## Al2NP [P3m1]
GGA-PBEsol results
unit-cell volume (4 atoms): 59.77 Å³

## Mn2ZrSnO6 [R3, rhombohedral]
DFT-LDA results
cell volume (hexagonal axes, 30 atoms): 342.1 Å³